1. Hf4Rh5Sn4 [P-43m]: r²SCAN ρ 11.14 g/cm³, cohesive energy 5.85 eV/atom, DOS at the Fermi level 0.77 per eV per atom
2. Ga$_2$Li [P6$_3$/mmc]: r²SCAN ρ 4.77 g/cm³, cohesive energy 2.69 eV/atom, DOS at the Fermi level 0.31 per eV per atom
3. B$_2$Li$_3$Rh$_4$Si [P4/mbm]: GGA-PBE ρ 6.50 g/cm³, energy above the convex hull of competing phases 114 meV per atom, cohesive energy 4.98 eV/atom, DOS at the Fermi level 0.27 per eV per atom
4. BiHoO$_2$Th [I4mm]: GGA-PBEsol ρ 10.79 g/cm³
5. IrSn$_3$Th [I4mm]: r²SCAN+rVV10 ρ 10.58 g/cm³, energy above the convex hull of competing phases 173 meV per atom, cohesive energy 5.30 eV/atom, DOS at the Fermi level 0.38 per eV per atom
6. B$_2$Co$_2$HfOs [P6/mmm]: r²SCAN ρ 12.86 g/cm³, energy above the convex hull of competing phases 67 meV per atom, cohesive energy 6.52 eV/atom, DOS at the Fermi level 0.44 per eV per atom
7. As$_2$BaPd [Cmcm]: r²SCAN+rVV10 ρ 6.24 g/cm³, energy above the convex hull of competing phases -22 meV per atom, cohesive energy 4.14 eV/atom
8. NaFeS2 [I-42d]: GGA-PBE ρ 2.59 g/cm³, energy above the convex hull of competing phases 41 meV per atom, cohesive energy 3.74 eV/atom
9. LaNiP [P6$_3$/mmc]: r²SCAN ρ 6.60 g/cm³, energy above the convex hull of competing phases 11 meV per atom, cohesive energy 5.26 eV/atom, DOS at the Fermi level 0.50 per eV per atom
10. ScZrN2 [R-3m]: r²SCAN ρ 5.82 g/cm³, energy above the convex hull of competing phases 11 meV per atom, cohesive energy 6.92 eV/atom, DOS at the Fermi level 0.24 per eV per atom
11. IMn$_3$Y$_4$ [I4/mmm]: GGA-PBE ρ 5.63 g/cm³, cohesive energy 3.56 eV/atom, DOS at the Fermi level 1.22 per eV per atom
12. Cl$_4$NaY [P2/m]: r²SCAN+rVV10 ρ 2.63 g/cm³, energy above the convex hull of competing phases 21 meV per atom, cohesive energy 4.29 eV/atom